compound	case	functional	remark	result
2H-AlN	vacancy on the aluminum sublattice adjacent to a beryllium dopant on an aluminum site	r2SCAN	Be_Al–v_Al(-4) may not be converged; Be_Al–v_Al can rearrange into a lower defect	lowest energy found relative to the nearest pair (charge -4, 4.37 Å apart) -0.43 eV
corundum (Al2O3)	vacancy on the oxygen sublattice adjacent to a germanium dopant on an aluminum site	r2SCAN	Ge_Al–v_O can rearrange into a lower defect	lowest energy found relative to the nearest pair (charge +3, 3.22 Å apart) -0.16 eV; lowest energy found relative to the nearest pair (charge +3, 3.43 Å apart) -0.18 eV; lowest energy found relative to the nearest pair (charge +3, 3.56 Å apart) -0.19 eV; lowest energy found relative to the nearest pair (charge +3, 3.86 Å apart) -0.13 eV; lowest energy found relative to the nearest pair (charge +3, 4.16 Å apart) -0.15 eV; lowest energy found relative to the nearest pair (charge +3, 4.33 Å apart) -0.24 eV